A (112̄0)-oriented surface of Fr1 Lu1 Se2 (space group R3̄m) (10.3-Å-thick slab) was studied in DFT (r2SCAN), where its surface IP equals 4.06 eV.
Within hybrid DFT (HSE06), a (001)-oriented surface of ordered Sr₀.₇₅Ca₀.₂₅CuO₂ (space group Pmmm) (terminated by CuO over SrO, CuO and CaO, from the bulk band edges) is found to have a surface IP of 6.33 eV.
Within r²SCAN+rVV10, a (0001)-oriented surface of In2 Mg1 S2 Se2 (space group R3̄m) (terminated by Se over In, from the bulk band edges) is found to have a surface IP of 6.01 eV.
A (010)-oriented surface of Ga1 O6 Ta1 Ti1 (space group Pna2₁) was studied in DFT (r2SCAN), where its surface IP equals 7.73 eV.
The (13-3) surface of Cd3Se2S (space group Cc) (ending in Cd3Se2S over Cd3Se2S, from the bulk band edges) was studied in r²SCAN+rVV10, where its surface IP equals 6.08 eV.
Within LAK, a two-dimensional structure of Pb1 Se2 Sn1 (space group R3m) (1L) (remark: doubtful) is found to have a surface IP of 5.90 eV.
A (101̄0)-oriented surface of tungsten trioxide (WO₃) (space group P31m) was studied in DFT (r2SCAN), where its surface IP equals 8.59 eV.
Within DFT (r2SCAN), a (131)-oriented surface of Ca1 O6 Sr5 (space group C2/m) is found to have a surface IP of 3.78 eV.
The (310) surface of TiTaO4 (space group I41md) (ending in 2 O over 2 O, TiTa and 2 O, from the bulk band edges) was studied in hybrid DFT (HSE06), where its surface IP equals 5.62 eV.
Within r²SCAN+rVV10, a (001)-oriented surface of O3 Os1 Sr1 (space group C2/m) (8.2-Å-thick slab) is found to have a surface IP of 4.22 eV.
A (100)-oriented surface of Pb1 S4 Tm2 (space group Pnma) was studied in DFT (r2SCAN) (remark: 4f levels left out), where its surface IP equals 5.55 eV.
Within r²SCAN+rVV10, a (311)-oriented surface of Al1 Nb4 Se4 Te4 (space group F4̄3m) (terminated by TeSe (out of TeSe₂) over Al, from the bulk band edges) is found to have a surface IP of 5.16 eV.
Within DFT (r2SCAN), a (112̄0)-oriented surface of ordered Cd₀.₂₅Zn₀.₇₅O (space group P3m1) is found to have a surface IP of 5.88 eV.
Within r²SCAN+rVV10, a (111)-oriented surface of Lu3 O6 Rh1 (space group Ia3̄) is found to have a surface IP of 4.59 eV.
A (001)-oriented surface of Ag1 F4 Na1 (space group I4/mcm) (terminated by a half-occupied layer of Na over 2 F, from the bulk band edges) was studied in DFT (r2SCAN), where its surface IP equals 6.63 eV.
A (101̄0)-oriented surface of ordered CdSe₀.₅S₀.₅ (space group P3m1) (terminated by CdSe over CdS, from the bulk band edges) was studied in r²SCAN+rVV10, where its surface IP equals 6.13 eV.